First-principles data

Formula & Symmetry & Method & Remark & Result \\
\hline
CdMgSe2 & Cmc21 & r2SCAN & - & volume of the unit cell 411.2 Å³; number of formula units Z 4; volume per atom 25.70 Å³ \\
AlPtCu$_2$ & I$\bar{4}$m2 & r²SCAN+rVV10 & - & unit cell volume 102.9 Å³; number of atoms in the cell 8 \\
Ti4CoN2 & Cmcm & r2SCAN & - & conventional cell volume (28 atoms) 327.6 Å³ \\
V$_3$MnP$_2$ & I4mm & HSE06 & doubtful & volume of the unit cell 158.0 Å³; number of atoms in the cell 12 \\